Computed values

r2SCAN meta-GGA predicts that monoclinic Sc3Se2S2 (C2/m) has a rms displacement at 298 K (S, a) of 0.078 Å, a rms displacement at 298 K (S, b) of 0.076 Å and a rms displacement at 298 K (S, c) of 0.085 Å.

r2SCAN+rVV10 predicts that trigonal Pt3Rh2Se10 (P-3m1) has a bulk modulus of 55 GPa.

r2SCAN with HSE06 band edges predicts that NiBi2 on Si(001) (remark: this method failed its lab check) has an electron barrier of 0.52 eV and a hole barrier of 0.60 eV.

r2SCAN+U predicts that Sr2NiSbO6 (I4/m) (at 300 K) has a lattice thermal conductivity within one 100 nm grain (a) of 2.9 W/(m K), a lattice thermal conductivity within one 100 nm grain (b) of 2.9 W/(m K) and a lattice thermal conductivity within one 100 nm grain (c) of 2.8 W/(m K).

PET-MAD-S 1.6 (machine-learned potential) predicts that monoclinic NaTl4Br3I2 (C2/m) has a volume of 38.0 Å³/atom.

HSE06 + spin-orbit coupling predicts that electrons as charge carriers in trigonal ScInSnF6 (P3m1) has a Seebeck coefficient at 300 K (doping 1e+18 per cm³) of -472 μV/K, a Seebeck coefficient at 300 K (doping 1e+19 per cm³) of -278 μV/K, a Seebeck coefficient at 300 K (doping 1e+20 per cm³) of -115 μV/K and a Seebeck coefficient at 300 K (doping 1e+21 per cm³) of -63 μV/K.

HSE06 hybrid DFT predicts that a substitutional Pm impurity at the Cd site in tetragonal AgCuCdSiSe4 (I-4) (remark: 4f levels left out) has a transition level above valence band (+1/0) of 1.36 eV and a transition level below conduction band (+1/0) of 0.01 eV.

GW (G0W0 from r2SCAN) predicts that monoclinic Li4SeO5 (C2/c) has a computed band gap of 6.28 eV.